Computed values

Sr2Ni4Si3 (I-4m2, no. 119) by DFT-LDA -> total spin moment per formula unit 0.49 μB
K2MoS4 (Pnma) by r2SCAN+rVV10 -> total spin moment 0.00 μB/formula unit
Cs3Si3P5 (Pmm2, no. 25) by HSEsol -> magnetic moment per formula unit 0.00 μB
BaYCuO3 (Pbcm, no. 57) by r2SCAN+rVV10 -> net magnetic moment 0.00 μB/formula unit
AgCuCdSnSe4 (I-4, no. 82) by r2SCAN+rVV10 -> magnetic moment per formula unit 0.00 μB
rhombohedral LaAlO3 by r2SCAN0 -> net magnetic moment 0.00 μB/formula unit
FeNiB2 (Amm2) by GGA-PBEsol (remark: other calculations of this phase find no net moment) -> magnetic moment per formula unit 0.98 μB
Ca4Al2Sb2Se3 (R-3m, no. 166) by r2SCANh -> total magnetic moment per formula unit 0.00 Bohr magnetons
MnGaSi (Imma, no. 74) by r2SCAN meta-GGA -> total magnetic moment 0.00 μB/formula unit
GdAl2 (Fd-3m, no. 227) by r2SCAN meta-GGA -> magnetic moment 7.55 μB per formula unit
Mn2BrCl3 (P-3m1) by GGA-PBE -> magnetic moment 5.00 μB per formula unit
Hf3VSe8 (R-3m, no. 166) by MN15-L (remark: doubtful) -> magnetic moment per formula unit 1.06 μB
CdBi2 (P-3m1) by r2SCAN+rVV10 -> M_tot 0.00 μB per formula unit
Tb3Sb2Te (C2/c, no. 15) by r2SCAN+rVV10 (remark: 4f moments left out) -> magnetic moment 0.00 μB/formula unit
2H-TaS2 by r2SCAN+rVV10 -> M_tot 0.00 μB per formula unit
BaFePtO6 (P-31c) by GGA-PBEsol (remark: another spin order may be lower) -> M_tot 2.14 μB per formula unit
Nb2C (P-3m1, no. 164) by r2SCAN+rVV10 -> total spin moment per formula unit 0.00 μB
Ba2YPaO6 (Fm-3m, no. 225) by r2SCAN meta-GGA -> net moment 0.00 μB/formula unit
Co8Cu (I4/mmm) by GGA-PBEsol -> total magnetic moment 12.71 μB per formula unit
K3Mg2F7 (I4/mmm, no. 139) by r2SCAN meta-GGA -> net magnetic moment 0.00 μB per formula unit
Sc17HfB36 (R-3m, no. 166) by r2SCAN meta-GGA -> magnetic moment 0.00 μB per formula unit
Tl3Ni2F7 (Cmmm, no. 65) by r2SCAN+U+rVV10 -> total magnetic moment per formula unit 0.00 μB
Rb2PdC2 (P-3m1) by r2SCAN+rVV10 -> total spin moment 0.00 μB per formula unit
Sr7Mg5Si8O28 (P1, no. 1) by r2SCAN meta-GGA -> magnetic moment per formula unit 0.00 μB
RbI2 (P-1, no. 2) by r2SCAN meta-GGA -> total magnetic moment 0.00 μB per formula unit
BaAs2P (C2/m, no. 12) by r2SCAN+rVV10 -> total magnetic moment 0.00 μB/formula unit
Nb3Co2Mo2 (R-3m) by GGA-PBEsol (remark: another spin order may be lower) -> net magnetic moment 2.90 μB/formula unit
TiNb (Pm-3m, no. 221) by r2SCAN meta-GGA -> total spin moment 0.00 μB per formula unit
KFeThO4 (P4/nmm, no. 129) by r2SCAN+U -> magnetic moment 0.00 μB/formula unit
infinite-layer LaNiO2 by WC -> magnetic moment 0.11 μB/formula unit
As2O3 (Pnn2, no. 34) by HSE06+D3 -> total magnetic moment per formula unit 0.00 Bohr magnetons
Ag2PbSe3 (Cmc21, no. 36) by r2SCAN+rVV10 -> net moment 0.00 μB/formula unit